Simulation summary

## Lu(TeO3)F (space group No. 11)
r2SCAN results
ΔE_hull: 18 meV per atom
cohesive energy of the solid: 5.29 eV atom⁻¹
density ρ: 6.08 g cm⁻³
SOC-corrected formation energy: -2.616 eV atom⁻¹